First-principles data

- Rh2O3(II)-type In2O3: HSE06 calculated min. direct gap 2.527 eV [experiment: In2O3 (bixbyite, Ia-3): band gap 2.93 eV]
- monoclinic Cu2HgGeS2Te2 (space group C2): HSE06 CBM effective mass 0.10 m_0
- cubic ScAgCuIn (space group F-43m): PET-MAD-S 1.6 (machine-learned potential) bulk modulus K 84 GPa
- CsCl-type TlBr: PBE formation energy per atom -0.84 eV/atom [experiment: formation enthalpy -173.2 kJ/mol (298.15 K)]
- hexagonal Sc4C2BiSb (space group P-6m2): r2SCAN reflectance at 450 nm 48 %, reflectance at 550 nm 51 %, reflectance at 633 nm 49 %, reflectance at 650 nm 49 %
- cubic VCrRuSi (space group F-43m): r2SCAN bulk modulus K 233 GPa
- monoclinic CuCm4O7 (space group C2/m): r²SCAN shifted to the HSE06 gap static refractive index n(0) 2.25, high-frequency dielectric constant 5.07, refractive index at a wavelength of 589 nm 2.36, birefringence in the long-wavelength limit 0.319, double refraction for 589 nm light 0.474, Abbe number (νd) 12
- CuBe2AlTe4 (space group I-42m), temperature: 300: Boltzmann equation in r²SCAN+rVV10 r²SCAN+rVV10 κl,avg at T = 300 K 18.8 W/mK, lattice contribution to the thermal conductivity along the least conducting axis at 300 K, calculated by solving the BTE with the r²SCAN functional 17.80 W/mK, max-to-min anisotropy ratio of the phonon thermal conductivity at 300 K from r²SCAN BTE calculations 1.09, mean relative phonon linewidth at 300 K (BTE, r2SCAN) 0.70 %, relative coherence contribution to the lattice thermal conductivity at 300 K (BTE, r2SCAN) 0.35 %